Computed values

r2SCAN+rVV10 predicts that a film of AlGaN2(010) [wurtzite (10-10)] on Cu2O(111) has a work of separation W_sep of 2.38 J/m2, a shortest interfacial contact distance of 1.89 Å and an interface dipole of 0.03 eV.

HSE06 + SOC predicts that holes in MgPdTeO6 (space group P-31c) has a Seebeck coefficient at 300 K and a carrier concentration of 1e+18 cm⁻³ of 779 μV/K, a Seebeck coefficient at 300 K and a carrier concentration of 1e+19 cm⁻³ of 581 μV/K, a Seebeck coefficient at 300 K and a carrier concentration of 1e+20 cm⁻³ of 383 μV/K and a Seebeck coefficient at 300 K and a carrier concentration of 1e+21 cm⁻³ of 188 μV/K.

r2SCAN meta-GGA predicts that rhombohedral Au2GeTe (space group R-3m, no. 166) has a bare intraband plasma frequency ħω_p of 7.55 eV, a minimum principal-axis bare plasma energy ħω_p,min of 7.36 eV, a plasmonic figure of merit −ε′/ε″ at 633 nm of 1.2, a solar absorptance αs (opaque) of 22 % and a VLT (10 nm film) of 20 %.

r2SCAN meta-GGA predicts that Er3Si5/Si(100), with P segregated at the interface has an interfacial energy of 0.753 J/m2.

r2SCAN meta-GGA predicts that the P-vacancy pair (P(Si)–Va(N)) in β-Si3N4 (remark: P_Si–v_N can rearrange into a lower defect) has a metastable ε(2+/1+) − Ev of 1.25 eV, a metastable ε(1+/0) − Ev of 1.01 eV, a metastable ε(0/1-) − Ev of 3.56 eV, a metastable ε(1-/2-) − Ev of 3.57 eV and a metastable ε(2-/3-) − Ev of 3.33 eV.

r2SCAN meta-GGA gives TiHg (space group P4/nmm) a volumetric mass density of 10.95 g/cm^3, an average nearest-neighbor distance ⟨dNN⟩ of 2.856 Å, a unit cell dimension a of 3.430 Å, a unit-cell parameter c of 6.405 Å and a ⟨dNN⟩ (Hg site, 14-fold coordination) of 3.129 Å.

r2SCAN meta-GGA predicts that orthorhombic GaPd8Ta2 (space group Immm, no. 71) has a small-sphere absorption in water over the 400–700 nm range of 8.6 μm²/μm³ and a small-sphere absorption in water over the 700–1350 nm range of 3.7 μm²/μm³.

r2SCAN+U gives CeMn3Cr4O12 (space group Im-3) a VB effective density of states at 300 K of 5e+20 per cm³, an energy separation to the next valence band of the same spin of 2.49 eV and an absolute VBM↑–VBM↓ separation of 0.95 eV.

DFT (PBEsol) predicts that a neutral C interstitial defect (C(i)) in tetragonal La4CaTe5 (space group I4/m, no. 87) (30-atom supercell, referenced to the pure elements) has a defect formation enthalpy ΔHf of 1.6 eV.

r2SCAN with HSE06 band edges gives crystalline Mo3Ti on amorphous ZrO2 (remark: a learned potential made the glass; doubtful) a Schottky barrier height for holes of 3.939 eV.

HSE06 + SOC predicts that conduction electrons in monoclinic Ca5SrO6 (space group C2/m, no. 12) has a Seebeck coefficient at 300 K and a carrier concentration of 1e+18 cm⁻³ of -522 μV/K, a Seebeck coefficient at 300 K and a carrier concentration of 1e+19 cm⁻³ of -326 μV/K, a Seebeck coefficient at 300 K and a carrier concentration of 1e+20 cm⁻³ of -145 μV/K and a Seebeck coefficient at 300 K and a carrier concentration of 1e+21 cm⁻³ of -39 μV/K.

r2SCAN+rVV10 shifted to the HSE06 gap gives RaPdCl6 (space group R-3m) a refractive index at 589 nm (E ⊥ c) of 2.66 and an index of refraction along c at a wavelength of 589 nm of 2.94.

r2SCAN+rVV10 gives orthorhombic BiAgSe2 (space group Fdd2, no. 43) a Vzz at the Ag nucleus of -2.51 ×10²¹ V/m², a quadrupole asymmetry parameter for silver of 0.21, a Vzz at the Bi nucleus of -5.24 ×10²¹ V/m², a quadrupole asymmetry parameter for bismuth of 0.06, a Bi NQCC (absolute value) of 53.4 MHz and a highest ν_NQR(Bi) of 8.90 MHz.

HSE06 hybrid DFT predicts that rhombohedral BiAu3 (space group R-3m, no. 166) has a theoretical E_gap of 0.0 eV.

HSE06 hybrid DFT gives orthorhombic ZrPbO3 (space group Imma, no. 74) a theoretical E_gap of 3.2 eV.

r2SCAN with HSE06 band edges gives an In interstitial (In(i)) in monoclinic Ti2In2O7 (space group C2/m, no. 12) a zero-phonon line energy E_ZPL for capture of a hole by the defect with charge +1 of 3.06 eV, a Franck–Condon relaxation energy on hole trapping by the +1 charge state of 1.03 eV, an avg. phonon energy (h⁺ capture at q = +1) of 47 meV, a lower-bound Huang-Rhys factor for capture of a hole by the defect with charge +1 of 21.8, a classical barrier ΔEb for non-radiative hole capture in the +1 charge state of 1.00 eV and an emission peak energy for radiative hole capture in charge state +1 of 2.03 eV.